Rb2AuBi in Cmcm by r²SCAN+rVV10 → energy separation between the two highest valence bands 0.39 eV